Simulation summary

When Al₂Se₃ (dialuminum triselenide) (Cc, No. 9) is calculated with HSE06, the unit cell volume (20 atoms) is 509.2 Å³.
When BeCN₂ (Cm, No. 8) is calculated with HSE06, the unit cell volume is 86.96 Å³ and the number of formula units Z is 2.
We ran HSE06 on NaLaSe₂ (R-3m, No. 166) and found that its unit cell volume (hexagonal axes, Z = 3) is 343.0 Å³.
When Sn3Pb3O8 (Pm) is calculated with PBEsol, the unit cell volume (Z = 1) is 233.9 Å³.
We ran PBEsol on SnGeSi₂O₈ (Pm, No. 6) and found that its unit cell volume is 111.4 Å³ and its number of atoms in the cell is 12.
We ran r2SCAN on VNiRhZn (P4mm, No. 99) and found that its unit cell volume is 51.04 Å³, its number of formula units Z is 1 and its volume per atom is 12.76 Å³.
When BaYPt₄ (F-43m, No. 216) is calculated with r2SCAN, the unit cell volume (24 atoms) is 476.9 Å³.
When CaMn₂F₆ (I4/mmm, No. 139) is calculated with r2SCAN+U, the unit cell volume is 218.7 Å³ and the number of formula units Z is 2.